Calculated properties

With r²SCAN, we obtain for intermetallic Mo2FePt in Pmmm a cell volume per atom of 14 Å³ per atom.